Calculations on RbSiH (#11) with r²SCAN+rVV10 yield a main component V_zz of the EFG tensor at Rb of 3.39 ×10²¹ V/m², a quadrupole asymmetry parameter for rubidium of 0.53, a Rb quadrupolar coupling constant C_Q (absolute value) of 10.9 MHz, a highest pure quadrupole resonance frequency of rubidium of 5.72 MHz, a main component V_zz of the EFG tensor at Si of -3.38 ×10²¹ V/m² and a quadrupole asymmetry parameter for silicon of 0.46.
With MS2, we obtain for KCuC2 (potassium copper carbide) (#123) an average electron effective mass of 0.54 m₀.
With MACE-MPA-0 (machine-learned potential), we obtain for TiRu6Si5 (titanium ruthenium silicide) (#65) (-0.5% uniaxial deformation along [010]) a total energy per atom referenced to zero strain of 0.321 meV per atom and a uniaxial stress (tension positive) of -1.595 GPa.
Calculations on Rb2PdI2Cl2 (#25) with r²SCAN+rVV10 yield a 3p orbital population per Cl atom (occupied states) of 5.6 and a DOS-weighted average of E − E_VBM over occupied Cl 3p states of -2.68 eV.
Calculations on Rb3Sr2SbO6 (#12) with r2SCAN meta-GGA yield an average net Bader charge per Rb atom of 0.81 e, an average net Bader charge per Sr atom of 1.58 e, an average net Bader charge per Sb atom of 2.91 e and an average net Bader charge per O atom of -1.42 e.
With r²SCAN with HSE06 band edges, we obtain for Dy incorporated on the Ca sublattice in chromatite (CaCrO4) (remark: further charges may be stable; Its formation energy is below zero at every Fermi level, so either the crystal takes up this defect in bulk, or a competing phase that would limit it isn't listed; 4f levels left out) a donor level (0/+) above E_v of 2.57 eV and a donor level (0/+) below E_c of 1.13 eV.
With B3LYP, we obtain for SrAg2GeS2Se2 (#1) ((010) in-plane biaxial strain of -3%) a calculated bandgap energy of 1.59 eV.
Calculations on BaPb3S4 (barium lead sulfide) (#65) (+1.6% uniaxial deformation along [010]) with PET-MAD-S 1.6 (machine-learned potential) yield an atomic volume of 28.7 Å3/atom.
With r2SCAN meta-GGA, we obtain for V12CuGe3 (vanadium copper germanide) (#47) an atomic volume of 13.3 Å3/atom.
With evGW@r²SCAN, we obtain for C6H9FO4 (#19) (at 6 GPa) a calculated bandgap energy of 8.46 eV.
Calculations on Co4ZnGa5 (P4/mmm) with r2SCAN meta-GGA yield an electronic DOS at the Fermi energy of 0.27 per eV per atom.
With r2SCAN meta-GGA, we obtain for HfPd6Sn intermetallic (#123) a 5d orbital population per Hf atom (occupied states) of 2.7, a band center ε_5d − E_F of occupied Hf states of -3.43 eV, a 4d orbital population per Pd atom (occupied states) of 9.3, a band center ε_4d − E_F of occupied Pd states of -3.22 eV, a 5s orbital population per Sn atom (occupied states) of 1.4 and a band center ε_5s − E_F of occupied Sn states of -7.78 eV.
With revTPSS, we obtain for a neutral S-on-Se antisite (site 2 of 4) in ordered SnS1.2Se0.8 (#156) (45 atoms per supercell, pure elements as reference) (remark: doubtful: it includes the strain energy of another functional's geometry) a formation enthalpy of -0.14 eV.
With r2SCAN meta-GGA, we obtain for NaUVO6 (sodium uranium vanadium oxide) (#14) a main component V_zz of the EFG tensor at Na of -0.80 ×10²¹ V/m², a quadrupole asymmetry parameter for sodium of 0.56, a Na quadrupolar coupling constant C_Q (absolute value) of 2.02 MHz, a highest pure quadrupole resonance frequency of sodium of 1.06 MHz, a main component V_zz of the EFG tensor at U of 91.0 ×10²¹ V/m² and a quadrupole asymmetry parameter for uranium of 0.32.
Calculations on RhP3O9 (#9) with r2SCAN meta-GGA yield an average electron effective mass of 8.50 m₀.
Calculations on Y3InBi4 intermetallic (#221) with r2SCAN meta-GGA yield a ΔE_f of -0.77 eV/atom.
Calculations on Cu2(OH)3Cl (#11) with r²SCAN+rVV10 yield a compression modulus of 49 GPa.
With r²SCAN shifted to the HSE06 gap, we obtain for mullite-type Bi2Ga2Al2O9 a n(0) of 2.00, an optical permittivity ε_opt of 3.99, a refractive index n (λ = 589 nm) of 2.04, a birefringence Δn at long wavelengths of 0.045, a Δn at 589 nm of 0.045 and an Abbe number of 29.
Calculations on Sr6Ca2CoFe7O24 (#35) with r²SCAN+U yield a Co quadrupolar coupling constant C_Q (absolute value) of 121 MHz and a highest pure quadrupole resonance frequency of cobalt of 26.0 MHz.
With HSE06+D3(BJ), we obtain for Au3SF2 (#71) (+1.6% uniaxial deformation along [100]) a D(E) averaged from about 0.2 eV below to about 0.2 eV above E_F of 0.164 states/eV per atom, a total energy per atom referenced to zero strain of 1.049 meV per atom and a uniaxial stress (tension positive) of 1.283 GPa.
With r²SCAN+rVV10, we obtain for AgGa5Te8 (silver gallium telluride) (#111) a convex hull distance ΔE_hull of 6 meV per atom, a cohesion energy of 3.09 eV/atom, a mass density of 5.71 g cm⁻³ and a DFT+SOC formation energy of -0.346 eV/atom.
Calculations on LaCoAsN (#129) with r2SCAN meta-GGA yield a main component V_zz of the EFG tensor at N of 3.50 ×10²¹ V/m², a quadrupole asymmetry parameter for nitrogen of 0.00, a N quadrupolar coupling constant C_Q (absolute value) of 1.73 MHz and a highest pure quadrupole resonance frequency of nitrogen of 1.30 MHz.
With r²SCAN with HSE06 band edges, we obtain for a Cu-on-Zn antisite in wurtzite-stannite Cu2ZnGeS4 an acceptor level (-/0) above E_v of 0.11 eV and an acceptor level (-/0) below E_c of 1.66 eV.
Calculations on Ni16GeP5 (#2) with r2SCAN meta-GGA yield a main component V_zz of the EFG tensor at Ge of 6.10 ×10²¹ V/m², a quadrupole asymmetry parameter for germanium of 0.37, a Ge quadrupolar coupling constant C_Q (absolute value) of 28.9 MHz and a highest pure quadrupole resonance frequency of germanium of 4.76 MHz.